Computed values

Crystal & Space group & Functional & Largest magnitude of the magnetisation integrated over one U-centred atomic sphere [Bohr magnetons] \\
\hline
Na4U3TiN8 & C2, no. 5 & hybrid DFT (HSE06) & 0.90 \\